Simulation summary

1. Mg3Ni9GeC2 [P-3m1, no. 164]: r2SCAN meta-GGA real part of the dielectric constant at a wavelength of 633 nm -7.5, imaginary part of the dielectric constant at a wavelength of 633 nm 16
2. Ba3(BO3)As [P6_3/mmc, no. 194], holes: HSE06 + SOC Seebeck coefficient at 300 K and a carrier concentration of 1e+18 cm⁻³ 641 μV K⁻¹, Seebeck coefficient at 300 K and a carrier concentration of 1e+19 cm⁻³ 442 μV K⁻¹, Seebeck coefficient at 300 K and a carrier concentration of 1e+20 cm⁻³ 244 μV K⁻¹, Seebeck coefficient at 300 K and a carrier concentration of 1e+21 cm⁻³ 53 μV K⁻¹
3. C14H8N2S2 [P2_1/c, no. 14]: r2SCAN+rVV10 shifted to the HSE06 gap index of refraction at 31° to the a-axis for a wavelength of 589 nm 2.09, principal refractive index at 589 nm (axis inclined 10° to c) 2.19, index of refraction for b-polarized light (589 nm) 2.44
4. Zn6Ga2Al [P-1, no. 2]: r2SCAN meta-GGA absorptive part of the interband relative permittivity at 0.5 eV 162, absorptive part of the interband relative permittivity at 0.75 eV 78, absorptive part of the interband relative permittivity at 1 eV 41, absorptive part of the interband relative permittivity at 1.25 eV 35, absorptive part of the interband relative permittivity at 1.5 eV 30, absorptive part of the interband relative permittivity at 2 eV 25